Simulation summary

r2SCAN+rVV10 gives Sn3Sb2Se (P21/c, No. 14) a mean atoms-in-molecules (AIM) charge on Sn of 0.54 e, a mean atoms-in-molecules (AIM) charge on Sb of -0.38 e and a mean atoms-in-molecules (AIM) charge on Se of -0.87 e.